Simulation summary

PBEsol predicts that MgZn₄SeTe₄ in Imm2, No. 44 (uniaxial [001] strain of +1.2%) (remark: doubtful) has an ε(0) of 10.8.
r2SCAN and HSE06 gives CuP₂O₆ (cupric metaphosphate) in C2/c, No. 15 an ε(0) of 5.6.